DFT-r2SCAN gives the Zr2Pd–Si(110) interface an interface energy of -0.17 J/m².

DFT-r2SCAN predicts that Ti2AlC on SiGe(110) has an interface energy of -0.19 J/m².